Q: What does DFT-r2SCAN give for Ba$_2$LuO$_4$ (barium lutetium oxide) (#139)?
A: The formation energy from the elements is -2.98 eV atom⁻¹.

Task: estimate the DFT-HSE06 result for the Nb$_\text{Ti}$–V$_\text{Ti}$ pair in anatase TiO$_2$ (remark: the host may rearrange around Nb_Ti–v_Ti(0); the host may rearrange around v_Ti(0)).
Answer: pair binding energy (neutral defects, isolated defects minus complex) 1.96 eV

Task: estimate the HSE06, of the electrons alone, at long wavelengths result for ThHf$_2$O$_6$ (thorium hafnium oxide) (#12).
Answer: birefringence Δn 0.063 and refractive index 1.946

Task: estimate the DFT-r2SCAN result for Zr3Ir (Pm-3n).
Answer: density ρ 9.801 g/cm³, average nearest-neighbor distance 2.782 Å, unit cell dimension a 5.405 Å and avg. NN distance at the Zr site (14 neighbors) 3.140 Å